Calculations on Pm-3m TbHg(110) on P21/c As2Se3(010) with r²SCAN+rVV10 with HSE06 band edges (remark: this method failed a lab check: a barrier's change between two metals on one substrate; 4f levels left out) yield an n-type Schottky barrier of 0.93 eV and a p-type Schottky barrier of 1.03 eV.